First-principles data

AsBInP in R3m | DFT-PBE | volume of the unit cell (hexagonal axes, 12 atoms): 239.5 Å³ | volume per atom: 19.96 Å³
Hf3TiS8 in P2/m | SevenNet-l3i5+D3(BJ) (machine-learned potential) | volume of the unit cell: 249.6 Å³ | number of formula units Z: 1
B2P4Si in I-4 | r²SCAN+rVV10 | volume of the unit cell: 424.2 Å³ | number of formula units Z: 4
PdSb3Zr2 in P-4m2 | hybrid DFT (HSE06) | volume of the unit cell: 133.3 Å³ | number of atoms in the cell: 6
Ca2IP in R-3m | r²SCAN+rVV10 | volume of the unit cell (hexagonal axes): 350.8 Å³ | number of formula units Z: 3
Ge2Ni3PtSi2 in Pm | PET-OMat-S (machine-learned potential) | volume of the unit cell: 110.0 Å³ | number of atoms in the cell: 8
K-dawsonite (KAl(CO3)(OH)2) | hybrid DFT (HSE06) | volume of the unit cell: 433.6 Å³ | number of formula units Z: 4
Al5GaP6 in Pmm2 | GFN1-xTB (tight binding) | volume of the unit cell (12 atoms): 259.0 Å³
F6NiSn2 in Cmce | PBE+U | volume of the unit cell: 558.7 Å³ | number of formula units Z: 4 | volume per atom: 15.52 Å³
CuO4Sn2Zn in P4mm | PBE+D3(BJ) | volume of the unit cell (8 atoms): 115.7 Å³
NbRu6Ti5 in Immm | DFT (r2SCAN) | volume of the unit cell: 351.1 Å³ | number of formula units Z: 2 | volume per atom: 14.63 Å³
BaCuPSe4 in I-4 | DFT (r2SCAN) | volume of the unit cell: 419.6 Å³ | number of atoms in the cell: 14 | volume per atom: 29.97 Å³
Y2AuSn in Amm2 | DFT (r2SCAN) | volume of the unit cell (8 atoms): 208.3 Å³
Al3In5P4Sb4 in R3m | DFT (r2SCAN) | volume of the unit cell (hexagonal axes, 48 atoms): 1351 Å³
As2CCa5 in P21/c | DFT (r2SCAN) | volume of the unit cell: 1227 Å³ | number of formula units Z: 6
Bi2Ni3S2 in I213 | DFT (r2SCAN) | volume of the unit cell: 511.0 Å³ | number of formula units Z: 4
SiC in Cm | DFT-PBEsol | volume of the unit cell: 172.6 Å³ | number of formula units Z: 8
FeNb2Pd9 in P4/mmm | DFT (r2SCAN) | volume of the unit cell (Z = 1): 180.5 Å³
As2BrCa4I in R-3m | DFT (r2SCAN) | volume of the unit cell (hexagonal axes): 714.7 Å³ | number of atoms in the cell: 24
Bi3SbSe6 in R3m | PET-OMAD-S+D3(BJ) (machine-learned potential) | volume of the unit cell (hexagonal axes, Z = 3): 783.9 Å³ | volume per atom: 26.13 Å³
Cu6O7Si2 in C2/m | DFT (r2SCAN) | volume of the unit cell (90 atoms): 1011 Å³
Cl4HgLa2O2 in P-4m2 | DFT (r2SCAN) | volume of the unit cell: 207.0 Å³ | number of formula units Z: 1
AgCoSn6 in R-3 | DFT (r2SCAN) | volume of the unit cell (hexagonal axes): 582.6 Å³ | number of formula units Z: 3 | volume per atom: 24.27 Å³
C2Ge3Si5 in I-4m2 | DFT-PBE | volume of the unit cell: 331.2 Å³ | number of atoms in the cell: 20 | volume per atom: 16.56 Å³